[r2SCAN0] tetragonal S1 Si1 Zr1 in P4/nmm, #129: shear modulus (isotropic average) = 105 GPa, tensile modulus (isotropic) = 253 GPa, Poisson's ratio (polycrystalline average) = 0.206, c11 = 299 GPa, c12 = 69.6 GPa, c13 = 78.4 GPa
[r²SCAN] monoclinic Ni3 Si1 Y3 in C2/m, #12: intraband plasma frequency = 2.91 eV, √⟨v_F²⟩ = 2.87 ×10⁵ m/s, ρλ = 17.9 ×10⁻¹⁶ Ω m², smallest principal plasma frequency = 1.95 eV, plasma frequency along the direction where it is highest = 3.66 eV, resistivity scaling figure of merit ρλ for the best axis = 10.9 ×10⁻¹⁶ Ω m²